DFT results

Calculations on P63/mmc Zr(10-11) on Fm-3m PbSe(100), fit 3 with r2SCAN+rVV10 yield a shortest interfacial contact distance of 2.70 Å and an interfacial dipole energy of -0.292 eV.
Calculations on AgGa2Te4 (silver gallium telluride) [No. 111] with r2SCAN+rVV10 yield a n(Ag 4d) per atom summed over filled states of 9.8, a barycentre of the filled part of the Ag 4d band referenced to the Fermi energy of -4.19 eV, a n(Ga 4s) per atom summed over filled states of 1.1, a barycentre of the filled part of the Ga 4s band referenced to the Fermi energy of -7.15 eV, a n(Ga 4p) per atom summed over filled states of 1.9 and a n(Te 5s) per atom summed over filled states of 1.7.
With DFT (r2SCAN), we obtain for a (101) slab of Sr2ZnN2 (strontium zinc nitride) [No. 139] (terminated by Sr over N, from the bulk band edges) a surface electron affinity χ of 0.7 eV.
Calculations on C14H28Li4O20 [No. 2] with r2SCAN+rVV10 yield a DOS effective mass m_d* of the conduction band of 14 m_0, a CB effective density of states at 300 K of 1.3e+21 cm^-3, an E_CB2 − E_CB1 of 1.00 eV, an effective mass (holes) of 12 m_0, a hole density-of-states effective mass of 7.4 m_0 and an effective density of states in the valence band at 300 K of 5.1e+20 cm^-3.
With r2SCAN+rVV10, we obtain for the Sr-Pd-Hg compound Sr2PdHg [No. 225] an average volume per atom of 28 Å³/atom.
Calculations on Hf2ON2 [No. 1] with DFT (r2SCAN) yield a convex hull distance ΔE_hull of 0.0 meV/atom, a cohesive energy per atom of 7.50 eV/atom, a mass density of 10.49 g/cm3 and a ΔE_f with SOC of -2.463 eV/atom.
Calculations on Cs2Se5 (cesium selenide) [No. 12] with r2SCAN+rVV10 yield a calculated direct band gap of 1.15 eV.
With r2SCAN+U+rVV10, we obtain for Sr4CuO8 [No. 9] a G-modulus of 27 GPa and a Young's modulus E of 71 GPa.